Simulation summary

Cu2PdZn (space group I-4m2, No. 119)
functional: r2SCAN
plasma frequency: 7.62 eV
rms Fermi velocity: 10.7 ×10⁵ m/s
resistivity times mean free path: 9.21 ×10⁻¹⁶ Ω m²
lowest plasma frequency: 6.87 eV
highest plasma frequency: 8.93 eV
resistivity times mean free path along best axis: 6.87 ×10⁻¹⁶ Ω m²

Sc6Ru5Si (space group Cmmm)
functional: r2SCAN
plasma frequency: 4.40 eV
rms Fermi velocity: 4.97 ×10⁵ m/s
resistivity times mean free path: 14.2 ×10⁻¹⁶ Ω m²
lowest plasma frequency: 3.84 eV
highest plasma frequency: 5.10 eV
resistivity times mean free path along best axis: 11.7 ×10⁻¹⁶ Ω m²

CGe2La2Mo2 (space group C2/m, No. 12)
functional: r2SCAN
plasma frequency: 2.25 eV
rms Fermi velocity: 3.87 ×10⁵ m/s
resistivity times mean free path: 40.4 ×10⁻¹⁶ Ω m²
lowest plasma frequency: 2.11 eV
highest plasma frequency: 2.40 eV
resistivity times mean free path along best axis: 36.5 ×10⁻¹⁶ Ω m²

Co3Zn5 (space group Cmmm, No. 65)
functional: r2SCAN
plasma frequency: 6.19 eV
rms Fermi velocity: 8.11 ×10⁵ m/s
resistivity times mean free path: 12.3 ×10⁻¹⁶ Ω m²
lowest plasma frequency: 6.01 eV
highest plasma frequency: 6.36 eV
resistivity times mean free path along best axis: 11.9 ×10⁻¹⁶ Ω m²

Co5FeMn6 (space group Immm, No. 71)
functional: r2SCAN
plasma frequency: 2.75 eV
rms Fermi velocity: 2.51 ×10⁵ m/s
resistivity times mean free path: 18.3 ×10⁻¹⁶ Ω m²
lowest plasma frequency: 2.66 eV
highest plasma frequency: 2.91 eV
resistivity times mean free path along best axis: 16.2 ×10⁻¹⁶ Ω m²

AgSiY (space group P-62m, No. 189)
functional: r2SCAN
plasma frequency: 1.31 eV
rms Fermi velocity: 3.16 ×10⁵ m/s
resistivity times mean free path: 99.5 ×10⁻¹⁶ Ω m²
lowest plasma frequency: 0.99 eV
highest plasma frequency: 1.79 eV
resistivity times mean free path along best axis: 61.5 ×10⁻¹⁶ Ω m²

Ge5Pd3Sr2 (space group Ibam, No. 72)
functional: r2SCAN
plasma frequency: 3.43 eV
rms Fermi velocity: 4.98 ×10⁵ m/s
resistivity times mean free path: 22.3 ×10⁻¹⁶ Ω m²
lowest plasma frequency: 3.11 eV
highest plasma frequency: 3.73 eV
resistivity times mean free path along best axis: 19.1 ×10⁻¹⁶ Ω m²

Ta2Te3Se (space group P-6m2)
functional: r2SCAN+rVV10
plasma frequency: 2.06 eV
rms Fermi velocity: 3.13 ×10⁵ m/s
resistivity times mean free path: 38.6 ×10⁻¹⁶ Ω m²
lowest plasma frequency: 1.04 eV
highest plasma frequency: 2.41 eV
resistivity times mean free path along best axis: 27.6 ×10⁻¹⁶ Ω m²

BPd2RhY (space group P4/mmm, No. 123)
functional: r2SCAN
plasma frequency: 3.78 eV
rms Fermi velocity: 3.28 ×10⁵ m/s
resistivity times mean free path: 14.0 ×10⁻¹⁶ Ω m²
lowest plasma frequency: 3.65 eV
highest plasma frequency: 4.01 eV
resistivity times mean free path along best axis: 12.0 ×10⁻¹⁶ Ω m²

ScSnZn (space group P6_3/mmc, No. 194)
functional: r2SCAN
plasma frequency: 2.32 eV
rms Fermi velocity: 4.94 ×10⁵ m/s
resistivity times mean free path: 45.7 ×10⁻¹⁶ Ω m²
lowest plasma frequency: 2.00 eV
highest plasma frequency: 2.47 eV
resistivity times mean free path along best axis: 40.8 ×10⁻¹⁶ Ω m²

Cu3F12Na4Tl (space group Im-3, No. 204)
functional: r2SCAN+U
plasma frequency: 0.18 eV
rms Fermi velocity: 0.12 ×10⁵ m/s
resistivity times mean free path: 183 ×10⁻¹⁶ Ω m²
spin polarisation of current: 100 %

Cu2Si3Y2 (space group Cmcm, No. 63)
functional: r2SCAN
plasma frequency: 2.80 eV
rms Fermi velocity: 4.88 ×10⁵ m/s
resistivity times mean free path: 33.1 ×10⁻¹⁶ Ω m²
lowest plasma frequency: 1.80 eV
highest plasma frequency: 3.24 eV
resistivity times mean free path along best axis: 25.7 ×10⁻¹⁶ Ω m²

CrIrRh4 (space group Cmmm, No. 65)
functional: r2SCAN
plasma frequency: 6.65 eV
rms Fermi velocity: 5.24 ×10⁵ m/s
resistivity times mean free path: 6.26 ×10⁻¹⁶ Ω m²
lowest plasma frequency: 5.83 eV
highest plasma frequency: 7.09 eV
resistivity times mean free path along best axis: 5.62 ×10⁻¹⁶ Ω m²

FeMnRh6 (space group P4/mmm, No. 123)
functional: r2SCAN
plasma frequency: 5.00 eV
rms Fermi velocity: 3.90 ×10⁵ m/s
resistivity times mean free path: 8.38 ×10⁻¹⁶ Ω m²
lowest plasma frequency: 4.62 eV
highest plasma frequency: 5.18 eV
resistivity times mean free path along best axis: 8.04 ×10⁻¹⁶ Ω m²

Ag2Mg6Zn (space group Immm, No. 71)
functional: r2SCAN
plasma frequency: 5.10 eV
rms Fermi velocity: 8.29 ×10⁵ m/s
resistivity times mean free path: 17.1 ×10⁻¹⁶ Ω m²
lowest plasma frequency: 4.72 eV
highest plasma frequency: 5.58 eV
resistivity times mean free path along best axis: 14.8 ×10⁻¹⁶ Ω m²

AlGa2Hf3NiRh2 (space group Amm2, No. 38)
functional: r2SCAN
plasma frequency: 3.02 eV
rms Fermi velocity: 3.13 ×10⁵ m/s
resistivity times mean free path: 20.9 ×10⁻¹⁶ Ω m²
lowest plasma frequency: 1.67 eV
highest plasma frequency: 4.63 eV
resistivity times mean free path along best axis: 10.4 ×10⁻¹⁶ Ω m²

La6Zn7 (space group R-3m)
functional: r2SCAN
plasma frequency: 3.01 eV
rms Fermi velocity: 3.08 ×10⁵ m/s
resistivity times mean free path: 18.3 ×10⁻¹⁶ Ω m²
lowest plasma frequency: 2.88 eV
highest plasma frequency: 3.07 eV
resistivity times mean free path along best axis: 18.3 ×10⁻¹⁶ Ω m²

Ti6RhGa (space group Amm2)
functional: r2SCAN
plasma frequency: 1.45 eV
rms Fermi velocity: 1.35 ×10⁵ m/s
resistivity times mean free path: 34.3 ×10⁻¹⁶ Ω m²
lowest plasma frequency: 1.19 eV
highest plasma frequency: 1.69 eV
resistivity times mean free path along best axis: 25.0 ×10⁻¹⁶ Ω m²

B2CPt2Sr (space group I4/mmm, No. 139)
functional: r2SCAN
plasma frequency: 3.67 eV
rms Fermi velocity: 7.28 ×10⁵ m/s
resistivity times mean free path: 27.2 ×10⁻¹⁶ Ω m²
lowest plasma frequency: 3.51 eV
highest plasma frequency: 3.98 eV
resistivity times mean free path along best axis: 23.3 ×10⁻¹⁶ Ω m²

BiZr (space group P4/nmm, No. 129)
functional: r2SCAN+rVV10
plasma frequency: 4.53 eV
rms Fermi velocity: 6.11 ×10⁵ m/s
resistivity times mean free path: 15.5 ×10⁻¹⁶ Ω m²
lowest plasma frequency: 2.61 eV
highest plasma frequency: 5.23 eV
resistivity times mean free path along best axis: 11.9 ×10⁻¹⁶ Ω m²

Ag4Ba2Ga3Mg (space group P-4m2, No. 115)
functional: r2SCAN
plasma frequency: 3.98 eV
rms Fermi velocity: 4.54 ×10⁵ m/s
resistivity times mean free path: 15.4 ×10⁻¹⁶ Ω m²
lowest plasma frequency: 3.27 eV
highest plasma frequency: 4.29 eV
resistivity times mean free path along best axis: 12.9 ×10⁻¹⁶ Ω m²

C2Ga2MoTa3 (space group P3m1, No. 156)
functional: r2SCAN
plasma frequency: 4.52 eV
rms Fermi velocity: 5.35 ×10⁵ m/s
resistivity times mean free path: 14.3 ×10⁻¹⁶ Ω m²
lowest plasma frequency: 2.25 eV
highest plasma frequency: 5.31 eV
resistivity times mean free path along best axis: 10.7 ×10⁻¹⁶ Ω m²

MgFe2P2 (space group I4/mmm)
functional: r2SCAN
plasma frequency: 1.80 eV
rms Fermi velocity: 2.81 ×10⁵ m/s
resistivity times mean free path: 46.5 ×10⁻¹⁶ Ω m²
lowest plasma frequency: 1.76 eV
highest plasma frequency: 1.87 eV
resistivity times mean free path along best axis: 43.1 ×10⁻¹⁶ Ω m²

AmFrS2 (space group R-3m, No. 166)
functional: r2SCAN+rVV10
plasma frequency: 1.25 eV
rms Fermi velocity: 1.71 ×10⁵ m/s
resistivity times mean free path: 63.5 ×10⁻¹⁶ Ω m²
lowest plasma frequency: 0.36 eV
highest plasma frequency: 1.51 eV
resistivity times mean free path along best axis: 44.9 ×10⁻¹⁶ Ω m²